{"formula": "BN (0001) [P6_3/mmc]/Zr2N2S (0001) [P6_3/mmc] stack", "xc": "r2SCAN+rVV10", "interface separation energy [J/m2]": 0.68, "shortest nearest-neighbour distance across the interface [Å]": 1.58, "interface dipole potential step ΔV [eV]": -0.05}
{"formula": "Hf (0001) [P6_3/mmc]/V2GaC (0001) [P6_3/mmc] stack", "xc": "r2SCAN+rVV10", "interface separation energy [J/m2]": 4.40, "shortest nearest-neighbour distance across the interface [Å]": 2.58, "contact potential difference Φ(film) − Φ(substrate) [eV]": -0.41}
{"formula": "PtSi (101) [Pnma]/ZrIr3 (110) [Pm-3m] stack", "xc": "r2SCAN+rVV10", "interface separation energy [J/m2]": 4.57, "shortest nearest-neighbour distance across the interface [Å]": 2.27, "contact potential difference Φ(film) − Φ(substrate) [eV]": 0.323}
{"formula": "Fm-3m PbSe(100) on P4/nmm BiOCl(001)", "xc": "r2SCAN+rVV10", "interface separation energy [J/m2]": 0.27, "shortest nearest-neighbour distance across the interface [Å]": 3.30}
{"formula": "pseudobrookite-structured Ta3N5 (110) with a Pt (111) overlayer", "xc": "r2SCAN+rVV10", "remark": "this method failed its lab check", "work of interfacial separation per unit area [J/m2]": 2.06, "adhesion work (no more than twice the surface energy of the metal) [J/m2]": 2.06, "Young contact angle θ_Y [°]": 91}
{"formula": "X2 oxyorthosilicate-structured Y2SiO5 (001) with a Pd (111) overlayer", "xc": "r2SCAN+rVV10", "remark": "this method failed a lab check: a work of adhesion's change between two substrates", "work of interfacial separation per unit area [J/m2]": 1.15, "adhesion work (no more than twice the surface energy of the metal) [J/m2]": 1.15, "Young contact angle θ_Y [°]": 113}
{"formula": "AuSn4 (010) [Ccce]/YSi2 (001) [I4_1/amd] stack", "xc": "r2SCAN+rVV10", "interface separation energy [J/m2]": 1.29, "shortest nearest-neighbour distance across the interface [Å]": 2.45, "contact potential difference Φ(film) − Φ(substrate) [eV]": -0.442}
{"formula": "CsN3 (100) [I4/mcm]/Cu2CdSiS4 (010) [Pmn2_1] stack", "xc": "r2SCAN+rVV10", "interface separation energy [J/m2]": 0.50, "shortest nearest-neighbour distance across the interface [Å]": 2.04, "interface dipole potential step ΔV [eV]": -1.58}
{"formula": "KCl (100) [Fm-3m]/ZnTe (110) [F-43m] stack, coincidence cell 2", "xc": "r2SCAN+rVV10", "interface separation energy [J/m2]": 0.167, "shortest nearest-neighbour distance across the interface [Å]": 2.46, "interface dipole potential step ΔV [eV]": -1.16}
{"formula": "Ca5P3O12F (11-20) [P6_3/m]/ZrO2 (100) [P4_2/nmc] stack", "xc": "r2SCAN+rVV10", "interface separation energy [J/m2]": 1.11, "shortest nearest-neighbour distance across the interface [Å]": 2.02, "interface dipole potential step ΔV [eV]": -0.503}
{"formula": "TaON (100) [P2_1/c]/HfO2 (010) [Pbca] stack", "xc": "r2SCAN+rVV10", "interface separation energy [J/m2]": 3.76, "shortest nearest-neighbour distance across the interface [Å]": 2.02, "interface dipole potential step ΔV [eV]": 0.698}
{"formula": "GeAsSe (001) [Pnna]/TaON (100) [P2_1/c] stack", "xc": "r2SCAN+rVV10", "interface separation energy [J/m2]": 0.30, "shortest nearest-neighbour distance across the interface [Å]": 3.04, "interface dipole potential step ΔV [eV]": -0.47}
{"formula": "TiAl (101) [P4/mmm]/SnO2 (100) [P4_2/mnm] stack, coincidence cell 4", "xc": "r2SCAN+rVV10", "remark": "this method failed a lab check: work of separation", "interface separation energy [J/m2]": 4.00}
{"formula": "anti-CdI2-structured Ta2C (0001) with a Pb (001) overlayer", "xc": "r2SCAN+rVV10", "work of interfacial separation per unit area [J/m2]": 2.49, "adhesion work (no more than twice the surface energy of the metal) [J/m2]": 0.93, "Young contact angle θ_Y [°]": 0, "equilibrium interfacial distance d_0 [Å]": 2.47}
{"formula": "Pn-3m SiC2N4(100) on P213 RuSi(100)", "xc": "r2SCAN+rVV10", "interface separation energy [J/m2]": 1.40, "shortest nearest-neighbour distance across the interface [Å]": 1.82, "interface dipole potential step ΔV [eV]": 2.38}
{"formula": "Fm-3m ScSe(100) on P6/mmm CoSn(0001)", "xc": "r2SCAN+rVV10", "interface separation energy [J/m2]": 2.00, "shortest nearest-neighbour distance across the interface [Å]": 2.27, "contact potential difference Φ(film) − Φ(substrate) [eV]": -1.55}
{"formula": "Mg (10-11) [P6_3/mmc]/CuTe (001) [Pmmn] stack", "xc": "r2SCAN+rVV10", "interface separation energy [J/m2]": 0.826, "shortest nearest-neighbour distance across the interface [Å]": 2.89, "contact potential difference Φ(film) − Φ(substrate) [eV]": -0.849}
{"formula": "spinel-structured MgAl2O4 (001) with an Au (111) overlayer", "xc": "r2SCAN+rVV10", "remark": "this method failed a lab check: a work of adhesion's change between two substrates", "work of interfacial separation per unit area [J/m2]": 0.68, "adhesion work (no more than twice the surface energy of the metal) [J/m2]": 0.68, "Young contact angle θ_Y [°]": 116}
{"formula": "Pmmn CuTe(001) on P4/mmm TiAlN2(001) [rock salt (100)]", "xc": "r2SCAN+rVV10", "interface separation energy [J/m2]": 1.25, "shortest nearest-neighbour distance across the interface [Å]": 2.91, "contact potential difference Φ(film) − Φ(substrate) [eV]": 3.06}
{"formula": "InGaAs2 (100) [P-4m2] [zincblende (110)]/BaTiO3 (11-20) [R3m] stack", "xc": "r2SCAN+rVV10", "interface separation energy [J/m2]": 1.09, "shortest nearest-neighbour distance across the interface [Å]": 2.20, "interface dipole potential step ΔV [eV]": 1.25}
{"formula": "MoTe2 (001) [P2_1/m]/Mg2Sn (111) [Fm-3m] stack", "xc": "r2SCAN+rVV10", "remark": "this method failed a lab check: work of separation", "interface separation energy [J/m2]": 0.57}
{"formula": "KMnF3 (100) [Pm-3m]/TaRuSb (100) [F-43m] stack", "xc": "r2SCAN+rVV10", "interface separation energy [J/m2]": 1.34, "shortest nearest-neighbour distance across the interface [Å]": 2.03, "interface dipole potential step ΔV [eV]": -0.81}
{"formula": "YP (100) [Fm-3m]/BeTe (100) [F-43m] stack", "xc": "r2SCAN+rVV10", "remark": "this method failed a lab check: work of separation", "interface separation energy [J/m2]": 1.22}
{"formula": "LaOCl (001) [P4/nmm]/Cu2O (110) [Pn-3m] stack", "xc": "r2SCAN+rVV10", "interface separation energy [J/m2]": 0.62, "shortest nearest-neighbour distance across the interface [Å]": 2.20, "interface dipole potential step ΔV [eV]": -0.90}